Computed values

Calculations on Na₃YNp₂Se₆ (space group #12) with r²SCAN+rVV10 yield a unit cell volume (24 atoms) of 628.1 Å³. With PET-OMat-S (machine-learned potential), we obtain for Cu₅Fe (space group #65) a cell volume of 142.5 Å³, a number of formula units Z of 2 and a volume per atom of 11.88 Å³. With HSE06, we obtain for Ni₆AgBi (space group #123) (remark: doubtful) a cell volume V (8 atoms) of 106.3 Å³. With GGA-PBE, we obtain for Hg₄SSeTe₂ (space group #8) a volume of the unit cell (16 atoms) of 530.1 Å³.